## ordered In0.25Ga0.25Al0.5P [I-42m]
PBEsol results
calculated band gap: 1.53 eV

## RbAsS2 [C2/c]
r²SCAN+rVV10 results
formation energy: -0.74 eV/atom

## rock-salt zirconium monoboride [Fm-3m]
r²SCAN+rVV10 results
density: 5.74 g/cm³
energy above competing phases: 364 meV/atom
cohesive energy: 6.57 eV/atom
states at Fermi level: 0.55 per eV per atom
experiment: density 6.5 g/cm³ (NaCl type)

## CaLa2Si [Pnma]
PBE results
volume: 31.8 Å³/atom

## LiRh6SiB3 [P-6m2], temperature: 300
PET-OMAD, anharmonic (SCPH), static frequency at 300 K, on a structure that the potential relaxed and DFT didn't results
static frequency of the lowest optical mode at Γ at 300 K by SCPH in a learned potential: 73 cm⁻¹

## SrMg2As2 [P-3m1]
PBEsol results
lowest optical phonon at the zone centre (negative if imaginary): 106.5 cm⁻¹
mean lattice thermal conductivity at 300 K: 7.252 W/(m K)
lattice thermal conductivity across the c axis at 300 K: 7.367 W/(m K)
lattice thermal conductivity along the c axis at 300 K: 7.021 W/(m K)
mean lattice thermal conductivity at 300 K with a single isotope of each element: 7.335 W/(m K)

## ScRh3C [Pm-3m]
r2SCAN results
calculated band gap: 0.00 eV

## kieserite-type CoSeO4·H2O
r²SCAN+U results
density: 3.80 g/cm³
energy above competing phases: -27 meV/atom